DFT results

Compound	Space group	System	Functional	Absorption coefficient α at λ = 193 nm from the HSE06 band structure [per μm]	HSE06 high-frequency dielectric constant in the independent-particle approximation	Constringence from HSE06 hybrid-functional bands
AgZrF6	P-1	wavelength: 193	HSE06 with independent particles	27.43	2.37	27.0